Computed values

## ordered Cd0.5Hg0.5Te (No. 115), m/n superlattice, m = 3, n = 3
r2SCAN results
remark: doubtful
κ_L,c(300 K): 0.924 W m⁻¹ K⁻¹